Within HSE, Cu1 Np1 O1 Sb1 (#129) (remark: another spin order may be lower) is found to have a magnetic moment of 3.23 μB/formula unit.
Ni2 Pd1 (#69) was studied in DFT-LDA (remark: another spin order may be lower), where its magnetic moment equals 1.58 μB/formula unit.
As1 Br1 Cd1 Hg1 (#51) was studied in r2SCAN+D4, where its magnetic moment equals 0.00 μB/formula unit.
Within r²SCAN, CsGdSe2 (R-3m) (remark: other calculations of this phase find no net moment) is found to have a magnetic moment of 7.0 μB/formula unit.
Within r²SCAN, Mn2 Ni1 Se4 (#227) is found to have a magnetic moment of 6.01 μB/formula unit.
Ge1 Hg2 P4 Sn1 (#82) was studied in r²SCAN, where its magnetic moment equals 0.00 μB/formula unit.
PdSeS (Pca21) was studied in r²SCAN, where its magnetic moment equals 0.00 μB/formula unit.
Ba7 Hf1 O21 Sn6 (#166) was studied in HSE, where its magnetic moment equals 0.00 μB/formula unit.
Within r2SCAN+U+rVV10, Mo2 O13 Tc2 (#36) is found to have a magnetic moment of 0.00 μB/formula unit.
Ti5Fe7 (P-3m1) was studied in r²SCAN, where its magnetic moment equals 10.19 μB/formula unit.
Cr3 Ga1 (#225) was studied in r²SCAN, where its magnetic moment equals 2.98 μB/formula unit.
Within GGA-PBEsol, B3 Rh6 Ti1 (#186) is found to have a magnetic moment of 0.00 μB/formula unit.
Mn1 O5 Ti2 (#63) was studied in HSE, where its magnetic moment equals 0.00 μB/formula unit.
Within GGA-PBEsol, In1 O3 W1 (#221) is found to have a magnetic moment of 0.00 μB/formula unit.
Al1 Ca3 P3 (#64) was studied in r²SCAN, where its magnetic moment equals 0.00 μB/formula unit.
Br2 H1 Lu1 (#71) was studied in r2SCAN+rVV10, where its magnetic moment equals 0.00 μB/formula unit.
Within r²SCAN, Mg4Zn3O7 (P63) is found to have a magnetic moment of 0.00 μB/formula unit.
Pt2 Si3 (#194) was studied in r²SCAN, where its magnetic moment equals 0.00 μB/formula unit.
Ba6 Cu11 F34 (#2) was studied in r2SCAN+U, where its magnetic moment equals 0.00 μB/formula unit.
Within r²SCAN, B2 VMn is found to have a magnetic moment of 0.21 μB/formula unit.
Within r²SCAN, Cu1 Nb2 O6 (#141) is found to have a magnetic moment of 0.00 μB/formula unit.
B2 Ba1 Se6 (#64) was studied in HSEsol, where its magnetic moment equals 0.00 μB/formula unit.
Within r²SCAN, Nb1 Se1 Ta1 (#129) is found to have a magnetic moment of 0.00 μB/formula unit.
Within r²SCAN, Na4Cu4Se3S (P-6m2) is found to have a magnetic moment of 0.00 μB/formula unit.
Cu3 Ni1 Pd4 (#123) was studied in mBEEF (remark: other calculations of this phase find no net moment), where its magnetic moment equals 1.59 μB/formula unit.
L12 Fe3Pt (Pm-3m) was studied in GGA-PBEsol, where its magnetic moment equals 8.22 μB/formula unit.
Be1 Cd3 Te4 (#121) was studied in r²SCAN, where its magnetic moment equals 0.00 μB/formula unit.
Mn1 Zn1 (#221) was studied in GGA-PBEsol (remark: other calculations of this phase find no net moment), where its magnetic moment equals 2.76 μB/formula unit.
Mo1 Nb1 O6 V2 (#146) was studied in PW91 (remark: doubtful; another spin order may be lower), where its magnetic moment equals 2.94 μB/formula unit.
L12 Fe3Ga (Pm-3m) was studied in GGA-PBEsol, where its magnetic moment equals 6.83 μB/formula unit.
Within r²SCAN, Ni1 Pt4 (#12) (remark: other calculations of this phase find no net moment) is found to have a magnetic moment of 1.72 μB/formula unit.
Au2 Cs1 Ge2 (#63) was studied in GGA-PBE, where its magnetic moment equals 0.00 μB/formula unit.